NdMg2Cu9 (P6_3/mmc) by DFT-r2SCAN -> neodymium 5d density of states at the Fermi energy per eV per neodymium atom 0.94, copper 3d density of states at the Fermi energy per eV per copper atom 0.099
FrLiS (P4/nmm) by r2SCAN with spin–orbit coupling -> SOC-induced valence-band spin splitting 0.00 meV, k-linear spin-splitting coefficient of the valence band 0.00 eV Å, conduction-band spin splitting 0.00 meV, spin-splitting coefficient α for conduction electrons 0.00 eV Å
Ti8ZnBi2 (C2/m) by DFT-r2SCAN -> titanium 3d density of states at the Fermi energy per eV per titanium atom 0.63, zinc 3d density of states at the Fermi energy per eV per zinc atom 0.016, bismuth 6s density of states at the Fermi energy per eV per bismuth atom 0.013, bismuth 6p density of states at the Fermi energy per eV per bismuth atom 0.12
La2NiRu3 (R-3m) by DFT-r2SCAN -> stiffness coefficient c11 197 GPa, stiffness coefficient c12 158 GPa, stiffness coefficient c13 99.5 GPa, stiffness coefficient c33 178 GPa, stiffness coefficient c44 30.0 GPa, stiffness coefficient c14 5.7 GPa
LaNdAl2O6 (Imm2) by DFT-r2SCAN -> hole effective mass along [100] 1.7 mₑ, hole effective mass along the b axis 1.8 mₑ, hole effective mass along [001] 2.0 mₑ
BiInSe3 (R3m), absolute temperature 300 K by r2SCAN+rVV10 -> median group velocity of heat-carrying phonons along the direction of lowest thermal conductivity 1.2 km s⁻¹, median lifetime of the phonons responsible for heat conduction along the hardest heat-flow direction 40 ps
GeB4O7 (Pmn2_1), holes by HSE06 with spin–orbit coupling -> peak thermoelectric power factor per relaxation time at room temperature 8.0 ×10¹⁰ W/(m K² s), peak thermoelectric power factor per relaxation time at 600 K 26 ×10¹⁰ W/(m K² s), peak thermoelectric power factor per relaxation time at 900 K 40 ×10¹⁰ W/(m K² s)
Mg2Rh5ZnB2 (P4/mbm) by DFT-r2SCAN -> Mg-site V_zz -0.48 ×10²¹ V/m², EFG asymmetry parameter η at the Mg site 0.10, modulus of the magnesium nuclear quadrupole coupling e²Qq/h 2.29 MHz, maximum magnesium nuclear quadrupole resonance (NQR) frequency 0.687 MHz, Zn-site V_zz 0.11 ×10²¹ V/m², EFG asymmetry parameter η at the Zn site 0.00
Fe3PdSb8 (P2/m) by DFT-r2SCAN -> stiffness coefficient c44 45.6 GPa, stiffness coefficient c55 92.6 GPa, stiffness coefficient c66 79.7 GPa, stiffness coefficient c15 -6.5 GPa, stiffness coefficient c25 -8.2 GPa, stiffness coefficient c35 5.6 GPa
Ti5Ru4Zn (P4/mmm) by DFT-r2SCAN -> bare plasma frequency ω_pl 2.68 eV, Fermi velocity v_F (rms) 4.24 ×10⁵ m/s, figure of merit ρ_0λ 32.6 ×10⁻¹⁶ Ω m², ħω_p,min 1.96 eV, maximum plasma energy ħω_p 2.98 eV, electrical resistivity times electron mean free path (ρ·λ) for transport along the best axis 28.8 ×10⁻¹⁶ Ω m²
ScMg2Ag (Cmcm) by DFT-r2SCAN -> average partial charge on scandium by Bader partitioning 1.29 e, average partial charge on silver by Bader partitioning -3.06 e
Cu3ZnF8 (P1) by DFT-r2SCAN -> distance to the convex hull 76 meV atom⁻¹, cohesive energy 3.63 eV atom⁻¹, density 4.60 g/cm3
KTlSnSe2 (C2/m) by r2SCAN+rVV10 -> Sn-site V_zz -16.9 ×10²¹ V/m², EFG asymmetry parameter η at the Sn site 0.17
Zn4OS3 (P-43m) by DFT-PBEsol -> calculated band gap 1.0 eV
GaB3N4 (Imm2), under 6 GPa by rev-vdW-DF2 -> V/N 9 Å^3/atom
Cs2Zn(N3)4 (010) (Pca2_1), outermost layer Cs (out of Cs2N2), subsurface half a layer of N, half a layer of N, half a layer of N, CsN2 (out of Cs2N2) and N, from the bulk band edges by DFT-HSE06 -> surface ionization energy 5.2 eV